DFT results

r2SCAN meta-GGA predicts that MgIn2As2 (#194) has a ρλ along the worst axis of 143 ×10⁻¹⁶ Ω m².

r2SCAN meta-GGA gives RuRhAl2 (#123) a ρλ along the worst axis of 12.2 ×10⁻¹⁶ Ω m².

r2SCAN+rVV10 predicts that Pd2TeSe3 (C2/m) has a ρλ along the worst axis of 20.2 ×10⁻¹⁶ Ω m².

r2SCAN meta-GGA predicts that Ca2PtZn3Ge4 (P-4m2) has a ρλ along the worst axis of 24.3 ×10⁻¹⁶ Ω m².